{"compound": "Ca2As", "space_group": "I4/mmm", "method": "SCAN+rVV10", "cell volume [Å³]": 324.7, "number of atoms in the cell": 12}
{"compound": "Pb2RuTaO6", "space_group": "P4/mmm", "method": "GGA-PBEsol", "cell volume [Å³]": 127.3, "number of atoms in the cell": 10}
{"compound": "PtSi", "space_group": "C2/m, no. 12", "method": "GAM", "cell volume (8 atoms) [Å³]": 130.2}
{"compound": "Co₂MnGe", "space_group": "Cmcm, no. 63", "method": "r²SCAN", "cell volume [Å³]": 185.8, "number of formula units Z": 4}
{"compound": "YAlIrO6", "space_group": "P-31c", "method": "r²SCAN", "cell volume (18 atoms) [Å³]": 211.5}
{"compound": "In₈Pb₃", "space_group": "C2/m, no. 12", "method": "r²SCAN", "cell volume (Z = 2) [Å³]": 611.4, "volume per atom [Å³]": 27.79}
{"compound": "MnNi₃C", "space_group": "Pm3̄m, no. 221", "method": "r²SCAN", "cell volume [Å³]": 53.45, "number of atoms in the cell": 5, "volume per atom [Å³]": 10.69}
{"compound": "Co₆ZnGaSi₄", "space_group": "P6/mmm, no. 191", "method": "PET-OMat-S (machine-learned potential)", "cell volume (12 atoms) [Å³]": 155.9}
{"compound": "Ni2VGa", "space_group": "P4/mmm", "method": "r²SCAN", "cell volume (Z = 1) [Å³]": 48.12}
{"compound": "Mg6SiAl", "space_group": "P4/mmm", "method": "mBEEF", "cell volume (Z = 1) [Å³]": 156.1, "volume per atom [Å³]": 19.52}
{"compound": "Sc₂Ni₃P₄", "space_group": "P4̄m2, no. 115", "method": "r²SCAN", "cell volume (Z = 1) [Å³]": 125.0}
{"compound": "C₁₀H₁₀Br₂N₂Pd", "space_group": "C2/m, no. 12", "method": "r²SCAN+rVV10", "cell volume (Z = 2) [Å³]": 585.4}
{"compound": "γ-CuBr", "space_group": "F4̄3m, no. 216", "method": "r²SCAN", "cell volume [Å³]": 180.3, "number of atoms in the cell": 8}
{"compound": "HfV2Ga4", "space_group": "I4/mmm", "method": "PET-OMAD-S (machine-learned potential)", "cell volume [Å³]": 208.4, "number of atoms in the cell": 14}
{"compound": "MnAl₂Te₄", "space_group": "I4̄2m, no. 121", "method": "r²SCAN", "cell volume (14 atoms) [Å³]": 447.0}
{"compound": "Y₃ZnGa₂", "space_group": "P4/mmm, no. 123", "method": "GGA-PBEsol", "cell volume [Å³]": 130.9, "number of formula units Z": 1}
{"compound": "CdSnZnO₃", "space_group": "Pmm2, no. 25", "method": "MACE-MPA-0 (machine-learned potential)", "cell volume (Z = 2) [Å³]": 215.1}
{"compound": "La₂Pd₂SiAs", "space_group": "P6̄m2, no. 187", "method": "r²SCAN", "cell volume (Z = 1) [Å³]": 135.4}
{"compound": "Ga₂GeS", "space_group": "P4̄m2, no. 115", "method": "r²SCAN", "cell volume (Z = 1) [Å³]": 88.88}
{"compound": "Ti₃SiO", "space_group": "Cmcm, no. 63", "method": "GGA-PBEsol", "cell volume (20 atoms) [Å³]": 253.9, "volume per atom [Å³]": 12.69}
{"compound": "Sr₆GeN₂", "space_group": "C2/m, no. 12", "method": "GGA-PBEsol", "cell volume (18 atoms) [Å³]": 550.7, "volume per atom [Å³]": 30.60}
{"compound": "Ru₄B₅P", "space_group": "P6̄m2, no. 187", "method": "r²SCAN", "cell volume [Å³]": 99.90, "number of formula units Z": 1}
{"compound": "NpRh₃Zn₂", "space_group": "P3̄m1, no. 164", "method": "r²SCAN", "cell volume (Z = 1) [Å³]": 92.70}
{"compound": "NbMoSi₂", "space_group": "P3m1, no. 156", "method": "HSE", "cell volume (8 atoms) [Å³]": 122.2}
{"compound": "Cu2Mo2Te5", "space_group": "P21/c", "method": "r²SCAN+rVV10", "cell volume (72 atoms) [Å³]": 1647}
{"compound": "TaWMo₂P₄", "space_group": "Pmm2, no. 25", "method": "r²SCAN", "cell volume [Å³]": 118.2, "number of formula units Z": 1, "volume per atom [Å³]": 14.78}
{"compound": "Rb₃CsAg₂Bi₂", "space_group": "Pm, no. 6", "method": "LDA", "cell volume [Å³]": 293.9, "number of formula units Z": 1}
{"compound": "Zn₂AlO₂(AsO₄)", "space_group": "Pma2, no. 28", "method": "r²SCAN+rVV10", "cell volume [Å³]": 417.2, "number of atoms in the cell": 40}
{"compound": "CuMgVO4(OH)", "space_group": "P212121", "method": "r²SCAN", "cell volume [Å³]": 374.4, "number of formula units Z": 4}
{"compound": "CsKIn2Sb8", "space_group": "Pmn21", "method": "r²SCAN+rVV10", "cell volume [Å³]": 874.1, "number of formula units Z": 2}
{"compound": "Ta₄NbVC₃", "space_group": "P3m1, no. 156", "method": "MACE-MPA-0 (machine-learned potential)", "cell volume [Å³]": 121.0, "number of formula units Z": 1}
{"compound": "Y2Pd4AuGe3", "space_group": "P-4m2", "method": "r²SCAN", "cell volume (10 atoms) [Å³]": 185.7}